* HfAuN (I4/mmm): r2SCAN E above hull 56 meV per atom, cohesive energy 6.08 eV per atom, Fermi-level density of states 0.21 per eV per atom, unrenormalized Sommerfeld coefficient γ_0 1.47 mJ/(mol K²), mass density 13.33 g/cm^3, formation energy per atom including spin-orbit coupling -1.233 eV per atom
* GaV₄Ge (P4/mmm): r2SCAN E above hull 54 meV per atom, cohesive energy 4.54 eV per atom, Fermi-level density of states 0.79 per eV per atom, unrenormalized Sommerfeld coefficient γ_0 11.16 mJ/(mol K²), mass density 6.91 g/cm^3
* InZnAg₂Sc₄ (R3̄m): r2SCAN E above hull 17 meV per atom, cohesive energy 3.59 eV per atom, Fermi-level density of states 0.66 per eV per atom, unrenormalized Sommerfeld coefficient γ_0 12.48 mJ/(mol K²), mass density 5.90 g/cm^3
* Mg₃ScY (P1̄): r2SCAN E above hull 80 meV per atom, cohesive energy 2.66 eV per atom, Fermi-level density of states 0.79 per eV per atom, unrenormalized Sommerfeld coefficient γ_0 9.35 mJ/(mol K²), mass density 2.75 g/cm^3
* PtIrMoV (Pmmm): r2SCAN E above hull 51 meV per atom, cohesive energy 6.23 eV per atom, Fermi-level density of states 0.51 per eV per atom, unrenormalized Sommerfeld coefficient γ_0 4.84 mJ/(mol K²), mass density 15.44 g/cm^3, formation energy per atom including spin-orbit coupling -0.458 eV per atom
* HfAg₃Br₂F₆ (C2/m): r2SCAN E above hull 45 meV per atom, cohesive energy 4.06 eV per atom, Fermi-level density of states 0.36 per eV per atom, unrenormalized Sommerfeld coefficient γ_0 10.2 mJ/(mol K²), mass density 5.86 g/cm^3, formation energy per atom including spin-orbit coupling -2.149 eV per atom
* OsTmB₄ (Pbam): r2SCAN (remark: 4f levels left out) E above hull 0.0 meV per atom, Fermi-level density of states 0.13 per eV per atom, unrenormalized Sommerfeld coefficient γ_0 1.92 mJ/(mol K²), mass density 11.17 g/cm^3, formation energy per atom including spin-orbit coupling -0.664 eV per atom
* MnTiTe4 (P2/m): r2SCAN+rVV10 E above hull 27 meV per atom, cohesive energy 3.66 eV per atom, Fermi-level density of states 0.41 per eV per atom, unrenormalized Sommerfeld coefficient γ_0 5.82 mJ/(mol K²), mass density 6.25 g/cm^3, formation energy per atom including spin-orbit coupling -0.594 eV per atom
* ZnZr₂Ge₂ (C2/m): r2SCAN E above hull 40 meV per atom, cohesive energy 4.79 eV per atom, Fermi-level density of states 0.23 per eV per atom, unrenormalized Sommerfeld coefficient γ_0 2.70 mJ/(mol K²), mass density 7.34 g/cm^3
* Fe₃GeN (P4̄m2): r2SCAN E above hull 115 meV per atom, cohesive energy 4.52 eV per atom, Fermi-level density of states 0.46 per eV per atom, unrenormalized Sommerfeld coefficient γ_0 5.40 mJ/(mol K²), mass density 7.35 g/cm^3
* Sn₂Cu₂Ba (P4/nmm): r2SCAN E above hull 65 meV per atom, cohesive energy 3.62 eV per atom, Fermi-level density of states 0.44 per eV per atom, unrenormalized Sommerfeld coefficient γ_0 5.15 mJ/(mol K²), mass density 7.09 g/cm^3, formation energy per atom including spin-orbit coupling -0.352 eV per atom
* In₇Au₄Mg₃ (C2/m): r2SCAN E above hull 127 meV per atom, cohesive energy 2.78 eV per atom, Fermi-level density of states 0.34 per eV per atom, unrenormalized Sommerfeld coefficient γ_0 11.1 mJ/(mol K²), mass density 8.88 g/cm^3, formation energy per atom including spin-orbit coupling -0.248 eV per atom